Calculated properties

ScY3Na4Te8 (R-3m) by r²SCAN+rVV10 → mean Bader charge (Na) 0.85 e, mean Bader charge (Y) 1.87 e, mean Bader charge (Sc) 1.73 e, mean Bader charge (Te) -1.35 e
Co2Fe3NbP6O24 (R3) by r²SCAN+U → mean Bader charge (Co) 1.52 e, mean Bader charge (Fe) 2.07 e, mean Bader charge (Nb) 2.98 e, mean Bader charge (P) 3.90 e, mean Bader charge (O) -1.48 e
SnIrU (P-62m) by r²SCAN → mean Bader charge (U) 1.51 e, mean Bader charge (Ir) -1.65 e, mean Bader charge (Sn) 0.14 e
Zn6Cu5Ir (Cmmm) by r²SCAN → mean Bader charge (Ir) -0.97 e, mean Bader charge (Cu) -0.10 e, mean Bader charge (Zn) 0.24 e
Am6VO12 (R-3) by r²SCAN → mean Bader charge (Am) 2.14 e, mean Bader charge (V) 2.27 e, mean Bader charge (O) -1.26 e
Ti2GeO6 (Ibam) by r²SCAN → mean Bader charge (Ti) 2.31 e, mean Bader charge (Ge) 2.57 e, mean Bader charge (O) -1.20 e
Ga2NaCsI8 (R-3) by r²SCAN+rVV10 → mean Bader charge (Cs) 0.85 e, mean Bader charge (Na) 0.87 e, mean Bader charge (Ga) 1.05 e, mean Bader charge (I) -0.48 e
TiPtBa2O6 (Fm-3m) by r²SCAN → mean Bader charge (Ba) 1.59 e, mean Bader charge (Pt) 1.63 e, mean Bader charge (Ti) 2.29 e, mean Bader charge (O) -1.18 e
La6Fr2N2Te7 (C2/m) by r²SCAN+rVV10 → mean Bader charge (Fr) 0.79 e, mean Bader charge (La) 1.77 e, mean Bader charge (N) -1.68 e, mean Bader charge (Te) -1.27 e
Ag2SrF6 (Cmcm) by r²SCAN → mean Bader charge (Ag) 1.24 e, mean Bader charge (Sr) 1.74 e, mean Bader charge (F) -0.70 e
LiTlHgF6 (P-31c) by r²SCAN → mean Bader charge (Li) 0.92 e, mean Bader charge (Tl) 1.94 e, mean Bader charge (Hg) 1.39 e, mean Bader charge (F) -0.71 e
NpRb2SbTe4 (P2/m) by r²SCAN+rVV10 → mean Bader charge (Rb) 0.77 e, mean Bader charge (Np) 1.67 e, mean Bader charge (Sb) 0.75 e, mean Bader charge (Te) -0.99 e
NbCa2N3 (Cmc21) by r²SCAN → mean Bader charge (Ca) 1.48 e, mean Bader charge (Nb) 2.29 e, mean Bader charge (N) -1.75 e
AgBiW2O8 (C2/m) by r²SCAN → mean Bader charge (Ag) 0.76 e, mean Bader charge (Bi) 2.16 e, mean Bader charge (W) 3.07 e, mean Bader charge (O) -1.13 e
Zn2Ni6B (Fm-3m) by r²SCAN → mean Bader charge (Ni) -0.10 e, mean Bader charge (Zn) 0.39 e, mean Bader charge (B) -0.19 e
C8H24O4P2S (P42/nmc) by r²SCAN+rVV10 → mean Bader charge (C) -0.78 e, mean Bader charge (H) 0.09 e, mean Bader charge (P) 2.86 e, mean Bader charge (O) -1.44 e, mean Bader charge (S) 4.00 e
W2BaP2 (I4/mmm) by r²SCAN → mean Bader charge (Ba) 1.32 e, mean Bader charge (W) 0.60 e, mean Bader charge (P) -1.26 e
Au2La3Ge2 (C2/m) by r²SCAN → mean Bader charge (La) 1.50 e, mean Bader charge (Au) -1.07 e, mean Bader charge (Ge) -1.17 e
SnHfS3 (P21/m) by r²SCAN+rVV10 → mean Bader charge (Hf) 2.22 e, mean Bader charge (Sn) 1.09 e, mean Bader charge (S) -1.10 e
FrAg5Cl6 (C2/m) by r²SCAN+rVV10 → mean Bader charge (Fr) 0.86 e, mean Bader charge (Ag) 0.58 e, mean Bader charge (Cl) -0.63 e
IrAg2TlCl6 (R-3) by r²SCAN+rVV10 → mean Bader charge (Tl) 0.75 e, mean Bader charge (Ag) 0.59 e, mean Bader charge (Ir) 1.06 e, mean Bader charge (Cl) -0.50 e
FeCa2LiN2 (P42/mnm) by r²SCAN → mean Bader charge (Li) 0.86 e, mean Bader charge (Ca) 1.42 e, mean Bader charge (Fe) 0.12 e, mean Bader charge (N) -1.91 e
Cu3BaSi2 (C2/m) by r²SCAN → mean Bader charge (Ba) 1.18 e, mean Bader charge (Cu) -0.17 e, mean Bader charge (Si) -0.34 e
Pa3PuO8 (Pm-3m) by r²SCAN+U → mean Bader charge (Pa) 2.80 e, mean Bader charge (Pu) 2.14 e, mean Bader charge (O) -1.32 e
Te2SO7 (Pmn21) by r²SCAN+rVV10 → mean Bader charge (Te) 2.54 e, mean Bader charge (S) 4.06 e, mean Bader charge (O) -1.31 e
Al5Ir2 (Cccm) by r²SCAN → mean Bader charge (Ir) -4.73 e, mean Bader charge (Al) 1.89 e
Y3Ir2Ge4 (C2/m) by r²SCAN → mean Bader charge (Y) 1.67 e, mean Bader charge (Ir) -1.26 e, mean Bader charge (Ge) -0.62 e
BaBe13 (Fm-3c) by r²SCAN → mean Bader charge (Ba) 1.03 e, mean Bader charge (Be) -0.08 e
Mo2CeSi2C (P4/mmm) by r²SCAN → mean Bader charge (Ce) 1.55 e, mean Bader charge (Mo) 0.61 e, mean Bader charge (Si) -0.65 e, mean Bader charge (C) -1.48 e
LiRb2AsI6 (I4) by r²SCAN+rVV10 → mean Bader charge (Rb) 0.85 e, mean Bader charge (Li) 0.90 e, mean Bader charge (As) 0.68 e, mean Bader charge (I) -0.55 e
Zn2AgMo (P4/mmm) by r²SCAN → mean Bader charge (Mo) 0.14 e, mean Bader charge (Ag) -0.21 e, mean Bader charge (Zn) 0.04 e
CuSr2LiP2 (P-6m2) by r²SCAN → mean Bader charge (Li) 0.84 e, mean Bader charge (Sr) 1.41 e, mean Bader charge (Cu) -0.04 e, mean Bader charge (P) -1.81 e